First-principles data

Within r²SCAN, Ni4ZrHf2As4 (Pm) is found to have a formation enthalpy of -0.8 eV atom⁻¹.

Within r²SCAN, SnAu2Sc (Cmcm) is found to have a formation enthalpy of -0.6 eV atom⁻¹.

Within r²SCAN, Ho2TbRb3O6 (C2/m) is found to have a formation enthalpy of -3.0 eV atom⁻¹.

SnSSe (Pm) was studied in PET-OMat-S (machine-learned potential) (remark: doubtful: it includes the strain energy of another functional's geometry), where its formation enthalpy equals -0.3 eV atom⁻¹.

Ca6Si2Bi (Immm) was studied in r²SCAN, where its formation enthalpy equals -0.6 eV atom⁻¹.

Mn8NbSc3 (P1) was studied in r²SCAN, where its formation enthalpy equals -0.1 eV atom⁻¹.

Within r2SCAN+rVV10, GeS2F12 (Pnnm) is found to have a formation enthalpy of -2.1 eV atom⁻¹.

Within r2SCAN+rVV10, BiBa4OTe (Cmcm) is found to have a formation enthalpy of -1.8 eV atom⁻¹.

Zn7Sr2F18 (P-1) was studied in r²SCAN, where its formation enthalpy equals -2.9 eV atom⁻¹.

ErPdAs (Pnma) was studied in r²SCAN, where its formation enthalpy equals -1.3 eV atom⁻¹.

Within SevenNet-l3i5 (machine-learned potential), Pt2HfLaGe2 (P-3m1) is found to have a formation enthalpy of -1.0 eV atom⁻¹.

Within r2SCAN+rVV10, C11H15Cl2NO6 (P-1) is found to have a formation enthalpy of -0.4 eV atom⁻¹.

WYb2O6 (P2/c) was studied in r²SCAN, where its formation enthalpy equals -3.1 eV atom⁻¹.

RhTiHf2 (P4/mmm) was studied in r²SCAN, where its formation enthalpy equals -0.5 eV atom⁻¹.

manganese trifluoride (C2/c) was studied in r2SCAN+U, where its formation enthalpy equals -2.8 eV atom⁻¹. As measured, it has a formation enthalpy of -2.775 eV/atom (298.15 K).

ferroelectric lithium tantalate was studied in PBEsol, where its formation enthalpy equals -2.8 eV atom⁻¹. Experiment gives it a formation enthalpy of -1419.2 kJ/mol (hexagonal, 298 K).